formula	space group	method	remark	result
Pr$_3$InN	#221	PBEsol	-	conventional cell volume (Z = 1) 114.2 Å³; volume per atom 22.83 Å³
Bi$_3$Sb$_3$S$_4$Te$_5$	#1	PET-OMAD-S+D3(BJ) (machine-learned potential)	-	cell volume V 410.1 Å³; number of formula units Z 1
Nb$_6$Mo	#12	r²SCAN+SOC	-	unit cell volume 246.8 Å³; number of atoms in the cell 14
indium(II) selenide	#139	HSE06+D3	-	unit cell volume 189.6 Å³; number of atoms in the cell 8
Zr$_2$SnO$_5$	#123	r²SCAN+rVV10	-	unit cell volume (8 atoms) 131.2 Å³
BaS	F-43m	HSE06	-	volume of the unit cell 345.5 Å³; number of atoms in the cell 8
Hf$_2$Sn$_2$TeS$_3$Se$_4$	#1	PBE	-	unit-cell volume 414.5 Å³; number of formula units Z 1
BaHfPBi	#160	PET-MAD-S 1.6 (machine-learned potential)	-	volume of the unit cell (hexagonal axes, 12 atoms) 344.7 Å³
Y$_3$MnAl$_3$Ge$_2$	#189	PBEsol	not the ground state	volume of the unit cell 171.5 Å³; number of formula units Z 1; volume per atom 19.06 Å³
NaNdSe$_2$	#164	r²SCAN+rVV10	-	volume of the unit cell 110.0 Å³; number of atoms in the cell 4
CSiO$_4$	#20	MACE-MPA-0 (machine-learned potential)	-	unit cell volume 255.0 Å³; number of formula units Z 4
IrV$_2$O$_5$	#7	r²SCAN+U	-	unit cell volume (16 atoms) 168.2 Å³